Computed values

We ran r2SCAN+rVV10 on Y3Pd2Ag3 (Cmcm) and found that its unit cell volume is 682.2 Å³ and its number of formula units Z is 4.
When CsF6RbTe (P3, #143) is calculated with PBEsol, the unit cell volume (9 atoms) is 169.3 Å³.
We ran r2SCAN on Mn8Si (Cmcm) and found that its unit cell volume (36 atoms) is 472.0 Å³.
We ran LDA on At2Cl (C2, #5) and found that its unit cell volume (12 atoms) is 445.4 Å³.
When F2InLi (P4/mmm, #123) is calculated with PBEsol, the unit cell volume is 65.30 Å³ and the number of formula units Z is 1.
We ran r2SCAN on Cs4Li2Na2Se3Te (Fmm2, #42) and found that its unit cell volume is 1603 Å³, its number of formula units Z is 4 and its volume per atom is 33.40 Å³.
When Ti2TaWN4 (P3m1) is calculated with PBEsol, the unit cell volume (Z = 1) is 79.61 Å³.
We ran r2SCAN on Be2Te3Zn (Imm2, #44) and found that its unit cell volume is 293.8 Å³ and its number of atoms in the cell is 12.
When NiSi3TiW (Amm2, #38) is calculated with PBEsol, the unit cell volume is 159.8 Å³, the number of atoms in the cell is 12 and the volume per atom is 13.32 Å³.
When Pd4TeSe7 (P3m1) is calculated with PET-OMAD-S (machine-learned potential), the unit cell volume is 236.1 Å³, the number of formula units Z is 1 and the volume per atom is 19.68 Å³.
When GaO4V (Pnc2, #30) is calculated with PET-OMAD-S (machine-learned potential), the unit cell volume is 117.0 Å³ and the number of formula units Z is 2.
When ScAl3Ge2Se2 (I4/mmm) is calculated with SevenNet-0 (machine-learned potential), the unit cell volume (Z = 2) is 314.4 Å³ and the volume per atom is 19.65 Å³.
When Ag2HgS2Se2Sn (C2, #5) is calculated with HSE06+D3, the unit cell volume (Z = 2) is 403.4 Å³.
We ran PBEsol on Rh2Sc2Zn (Immm, #71) and found that its unit cell volume is 169.3 Å³, its number of formula units Z is 2 and its volume per atom is 16.93 Å³.
We ran r2SCAN on BeMoO4 (P3121) and found that its unit cell volume (Z = 3) is 257.0 Å³.
We ran GFN1-xTB (tight binding) on 2H-WSe2 (P63/mmc) and found that its unit cell volume (Z = 2) is 113.1 Å³.
When CrF5Sr (P212121, #19) is calculated with r2SCAN+U, the unit cell volume is 370.7 Å³ and the number of atoms in the cell is 28.
When LaMnPO (P4/nmm) is calculated with HSE06, the unit cell volume is 148.7 Å³ and the number of atoms in the cell is 8.
When Co3Mo4Ni3 (P3m1, #156) is calculated with PBEsol, the unit cell volume is 126.2 Å³ and the number of atoms in the cell is 10.
We ran PET-MAD-S 1.6+D3(BJ) (machine-learned potential) on FHLa2S2 (P-6m2, #187) and found that its unit cell volume is 112.0 Å³ and its number of formula units Z is 1.
We ran HSE06 on AlB3O6 (C2, #5) and found that its unit cell volume (20 atoms) is 212.6 Å³.
We ran r2SCAN+rVV10 on Cl5InTl2 (C2/c, #15) and found that its unit cell volume (32 atoms) is 897.0 Å³.
We ran r2SCAN on MgPbSe2 (C2/m, #12) and found that its unit cell volume (Z = 6) is 605.9 Å³.
When MnCo2Al (Fm-3m) is calculated with r2SCAN, the unit cell volume (Z = 4) is 181.4 Å³ and the volume per atom is 11.34 Å³.